Within PBE, rhombohedral CsIrSe<sub>2</sub> (R3m, #160) is found to have an atomic volume of 26.1 Å³/atom.